First-principles data

When Hf4CN3 in Pm-3m is calculated with r2SCAN, for the best-conducting or the mean polarisation, the lowest plasmon energy ħω_p (highest-conductivity or averaged polarization) is 2.89 eV.

When NaAu4Cd2 in I4/mmm is calculated with r²SCAN, the heat of formation is -0.28 eV atom⁻¹.

When UMo7 in Im-3m is calculated with GGA-PBE, the atomic volume is 16.5 A^3/atom.

We ran HSE06@PBE on indium disilicate in C2/m (in the In2Ge2O7 lattice) and found that its calculated band gap is 3.95 eV.

When AlB3N3As in Pmm2 is calculated with MS2 (remark: doubtful: it includes the strain energy of another functional's geometry), the heat of formation is -0.39 eV atom⁻¹.

When La4As3Te in R-3m is calculated with r²SCAN, the net spin moment is 0.00 μB per atom.

When Ti5In3Ga in P6_3/mcm is calculated with GGA-PBE, the calculated density is 6.47 g/cm^3, the energy relative to competing phases is 42 meV atom⁻¹, the energy of cohesion is 4.19 eV atom⁻¹ and the density of states at the Fermi level is 1.04 per eV per atom.

We ran LDA (VWN) on KCuH3 in Pm-3m and found that its calculated band gap is 0.00 eV.

We ran HSE on a slab cut parallel to the (110) plane of silver gallium sulfide (thickness ≈ 8 Å, indices referred to the ordered cell, Te substituted for the outermost S) and found that its electron affinity is 3.54 eV.

When Zr4In5N3 in P-3m1 is calculated with r²SCAN, the atomic volume is 18.4 A^3/atom.

When brownmillerite-type Ca2Co2O5 in Ima2 is calculated with r2SCAN+U, the calculated density is 4.32 g/cm^3 and the energy relative to competing phases is 71 meV atom⁻¹.

When rock-salt scandium nitride (under biaxial strain of +2.25% in the (001) plane) is calculated with r²SCAN, the lowest zone-centre optic mode frequency (negative when imaginary) is 226.1 cm^-1.